Calculated properties

chalcopyrite MgGeAs₂; r²SCAN; energy above hull: 8 meV/atom; cohesive energy: 3.19 eV/atom; density: 4.16 g/cm³
SrGaTcO₅ [C2/c]; r²SCAN; energy above hull: 50 meV/atom; cohesive energy: 5.35 eV/atom; density: 5.29 g/cm³
NaYbNiWO6 [P21]; r2SCAN+U; energy above hull: 19 meV/atom; density: 7.94 g/cm³
Ba2Ag8Se7 [Pmn21]; r²SCAN; energy above hull: 0.0 meV/atom; cohesive energy: 3.31 eV/atom; density: 6.68 g/cm³
LaMg₂NbN₄ [Pmn2₁]; r²SCAN; energy above hull: 10 meV/atom; cohesive energy: 5.42 eV/atom; density: 4.65 g/cm³
Pb₃Te₂S [Immm]; r2SCAN+rVV10; energy above hull: 37 meV/atom; cohesive energy: 3.41 eV/atom; density: 8.00 g/cm³; formation energy with spin-orbit coupling: -0.417 eV/atom
K3Hg2PaSe6 [C2/m]; r2SCAN+rVV10; energy above hull: 36 meV/atom; cohesive energy: 3.40 eV/atom; density: 5.74 g/cm³; formation energy with spin-orbit coupling: -1.130 eV/atom
K₂TmYO₄ [P2/m]; r²SCAN (remark: 4f levels left out); energy above hull: 2 meV/atom; density: 5.30 g/cm³
LiRaAs [P6₃/mmc]; r2SCAN+rVV10; energy above hull: 0.0 meV/atom; cohesive energy: 3.20 eV/atom; density: 5.88 g/cm³; formation energy with spin-orbit coupling: -1.083 eV/atom
Cs₃NaCr₂Br₉ [P3̄m1]; r2SCAN+U+rVV10; energy above hull: 28 meV/atom; density: 4.47 g/cm³
Rb₃SmBi₂Te₆ [C2/m]; r2SCAN+rVV10 (remark: 4f levels left out); energy above hull: 5 meV/atom; density: 5.76 g/cm³
SbXe₂F₉ [Cc]; r2SCAN+rVV10; energy above hull: 0.0 meV/atom; cohesive energy: 2.50 eV/atom; density: 4.32 g/cm³; formation energy with spin-orbit coupling: -1.608 eV/atom
NaBiCu2F8 [I422]; r²SCAN; energy above hull: 0.0 meV/atom; cohesive energy: 3.82 eV/atom; density: 5.52 g/cm³; formation energy with spin-orbit coupling: -2.257 eV/atom
RbNaCdTe₂ [I4̄m2]; r2SCAN+rVV10; energy above hull: 10 meV/atom; cohesive energy: 2.61 eV/atom; density: 4.64 g/cm³; formation energy with spin-orbit coupling: -0.949 eV/atom
Na₂PbPuCl₈ [P2/m]; r2SCAN+U; energy above hull: 42 meV/atom; density: 3.68 g/cm³
Ga₂Te₅ [C2/m]; r2SCAN+rVV10; energy above hull: 7 meV/atom; cohesive energy: 2.94 eV/atom; density: 5.76 g/cm³; formation energy with spin-orbit coupling: -0.274 eV/atom; vs measured: Ga2Te5 (tetragonal, I4/m): density 5.85 g/cm³
CsK₂Cd₂Cl₇ [I4/mmm]; r2SCAN+rVV10; energy above hull: 25 meV/atom; cohesive energy: 3.10 eV/atom; density: 3.27 g/cm³
Sr₂MgRhO₅ [Cmc2₁]; r²SCAN; energy above hull: 105 meV/atom; cohesive energy: 5.05 eV/atom; density: 5.53 g/cm³
Na₂PdH₄ [I4/mmm]; r²SCAN; energy above hull: 0.0 meV/atom; cohesive energy: 2.54 eV/atom; density: 2.87 g/cm³
KMnF₆ [P1̄]; r2SCAN+U; energy above hull: 50 meV/atom; density: 3.19 g/cm³
SrPbTe₂ [R3̄m]; r2SCAN+rVV10; energy above hull: 27 meV/atom; cohesive energy: 3.75 eV/atom; density: 6.37 g/cm³; formation energy with spin-orbit coupling: -1.183 eV/atom
LiLuOSe [P4/nmm]; r²SCAN; energy above hull: 53 meV/atom; cohesive energy: 5.40 eV/atom; density: 7.09 g/cm³
PbAl₂I₂Br₆ [C2/m]; r2SCAN+rVV10; energy above hull: 30 meV/atom; cohesive energy: 3.11 eV/atom; density: 4.18 g/cm³; formation energy with spin-orbit coupling: -1.043 eV/atom
Co₅RhS₈ [F4̄3m]; r²SCAN; energy above hull: 57 meV/atom; cohesive energy: 4.27 eV/atom; density: 5.14 g/cm³
Fe₂OsCl₈ [P1]; r2SCAN+U+rVV10; energy above hull: 26 meV/atom; density: 3.84 g/cm³; formation energy with spin-orbit coupling: -0.907 eV/atom
K₂MgHf₂Te₆ [C2/m]; r2SCAN+rVV10; energy above hull: 3 meV/atom; cohesive energy: 4.01 eV/atom; density: 5.45 g/cm³; formation energy with spin-orbit coupling: -1.089 eV/atom
CeUCl₆ [P6̄]; r2SCAN+U; energy above hull: 0.0 meV/atom; density: 4.64 g/cm³
BaCe₂MnN₄ [Cmcm]; r²SCAN; energy above hull: 20 meV/atom; cohesive energy: 5.34 eV/atom; density: 6.68 g/cm³
K2CeCrSe4 [P2/m]; r2SCAN+rVV10; energy above hull: 95 meV/atom; cohesive energy: 4.08 eV/atom; density: 4.47 g/cm³
RbNaTaBr₆ [P3̄1c]; r2SCAN+rVV10; energy above hull: 91 meV/atom; cohesive energy: 3.50 eV/atom; density: 4.01 g/cm³; formation energy with spin-orbit coupling: -1.362 eV/atom
Na₂InPuBr₆ [R3]; r2SCAN+rVV10; energy above hull: 41 meV/atom; cohesive energy: 3.35 eV/atom; density: 4.47 g/cm³; formation energy with spin-orbit coupling: -1.586 eV/atom
Li₄CrNbO₆ [C2]; r2SCAN+U; energy above hull: 19 meV/atom; density: 4.11 g/cm³